{"formula": "WNi4Pt5", "sg": "P4/mmm, #123", "xc": "r2SCAN meta-GGA", "mean Bader basin volume V_Bader of W [Å3]": 12.9, "mean Bader basin volume V_Bader of Ni [Å3]": 10.1, "mean Bader basin volume V_Bader of Pt [Å3]": 16.5}
{"formula": "CuZrNS", "sg": "R-3m, #166", "case": "T/K = 300", "xc": "r2SCAN meta-GGA", "phonon thermal conductivity along the a axis [W m⁻¹ K⁻¹]": 3.6, "b-axis lattice thermal conductivity [W m⁻¹ K⁻¹]": 3.6, "c-axis lattice thermal conductivity [W m⁻¹ K⁻¹]": 2.1}
{"formula": "Mg3Al3B10O", "sg": "R3m, #160", "xc": "r2SCAN meta-GGA", "heat of formation [eV per atom]": -0.5}
{"formula": "HfZr2GeO8", "sg": "Cmmm", "xc": "r2SCAN meta-GGA", "arithmetic mean of the Voigt and Reuss shear moduli [GPa]": 111.2, "Young's modulus (Voigt–Reuss–Hill average) [GPa]": 286.5, "isotropic Poisson ratio (VRH)": 0.288, "polycrystalline longitudinal sound velocity [km/s]": 7.554, "v_t (polycrystal) [km/s]": 4.120}
{"formula": "Cs3PrHo2S6", "sg": "C2/m, #12", "xc": "r2SCAN+rVV10 shifted to the HSE06 gap", "long-wavelength refractive index": 2.18, "ε_inf": 4.74, "refractive index n (λ = 589 nm)": 2.28, "zero-frequency electronic birefringence Δn(0)": 0.064, "Δn(589 nm)": 0.081, "Abbe number": 15}
{"formula": "Y4Mg3", "sg": "P6/mmm", "xc": "r2SCAN meta-GGA", "magnetic moment per atom [μB per atom]": 0.0}
{"formula": "La4AuZn3", "sg": "P4/mmm", "xc": "r2SCAN meta-GGA", "400–700 nm absorption cross section per volume of a sphere in water in the small-particle limit [μm²/μm³]": 22, "700–1350 nm absorption cross section per volume of a sphere in water in the small-particle limit [μm²/μm³]": 5.2}
{"formula": "AuGaS2", "sg": "Cc, #9", "case": "S-site vacancy, under growth conditions most conducive to the defect, on the 4a site at (0.26, 0.17, 0.77)", "xc": "r2SCAN with HSE06 band edges", "remark": "further charges may be stable", "energy of defect formation with the Fermi level at the gap centre [eV]": 1.44}
{"formula": "NiGe4", "sg": "I4/mmm, #139", "xc": "r2SCAN meta-GGA", "interband ε_2 at 0.5 eV": 52, "interband ε_2 at 0.75 eV": 56, "interband ε_2 at 1 eV": 60, "interband ε_2 at 1.25 eV": 42, "interband ε_2 at 1.5 eV": 35, "interband ε_2 at 2 eV": 29}
{"formula": "Ag2HgGeSe2S2", "sg": "Fmm2, #42", "case": "positive charge carriers (holes)", "xc": "r2SCAN + spin-orbit coupling", "remark": "The undoped crystal's own electrons and holes change the coefficient by 10 μV/K or more up to 10¹⁸ per cm³ at 300 K, up to 10¹⁹ at 600 K and up to 10²⁰ at 900 K, and the second set's often at heavier doping and lower temperature too. Those values, of which some even have their sign reversed, hang on the gap, and on giving electrons and holes the same relaxation time. r2SCAN usually makes a gap too narrow. HSE06 gives these bands a gap of 0.82 eV", "S (600 K, doping 1e+18 cm⁻³) [μV K⁻¹]": -99, "S (600 K, doping 1e+19 cm⁻³) [μV K⁻¹]": 273, "S (600 K, doping 1e+20 cm⁻³) [μV K⁻¹]": 304, "S (600 K, doping 1e+21 cm⁻³) [μV K⁻¹]": 132}
{"formula": "Y4BiTe3", "sg": "Cmmm, #65", "case": "neutral Bi-site vacancy, 32-atom simulation cell", "xc": "r2SCAN meta-GGA", "near-Fermi-level density of states (DOS, window half-width ≈ 0.4 eV) [states/eV per atom]": 0.551}
{"formula": "Rb2Co3Se4", "sg": "Fmmm, #69", "xc": "r2SCAN+rVV10", "electric field gradient (EFG) V_zz at rubidium nuclei [×10²¹ V/m²]": -2.75, "EFG asymmetry (Rb)": 0.40, "magnitude of the Rb quadrupole coupling constant [MHz]": 8.88, "frequency of the uppermost Rb NQR line [MHz]": 4.56, "electric field gradient (EFG) V_zz at selenium nuclei [×10²¹ V/m²]": -6.94, "EFG asymmetry (Se)": 0.10}